DFT results

At the r²SCAN level, Pd6 W1 Zn1 (P4/mmm) shows an elastic constant C11 of 289 GPa, an elastic constant C12 of 161 GPa, an elastic constant C13 of 157 GPa, an elastic constant C33 of 267 GPa, an elastic constant C44 of 105 GPa and an elastic constant C66 of 115 GPa.

At the r²SCAN level, Ge1 Nb2 O6 (Cc) shows an elastic constant C46 of 9.8 GPa.

At the r²SCAN level, Co2 Hf1 Si1 (Cmcm) shows an elastic constant C11 of 263 GPa, an elastic constant C12 of 155 GPa, an elastic constant C13 of 97.7 GPa, an elastic constant C22 of 288 GPa, an elastic constant C23 of 71.4 GPa and an elastic constant C33 of 376 GPa.

According to r2SCAN+rVV10, Au1 Bi1 Mg1 Te3 (P2₁/m) has an elastic constant C44 of 6.7 GPa, an elastic constant C55 of 8.9 GPa and an elastic constant C15 of 5.0 GPa.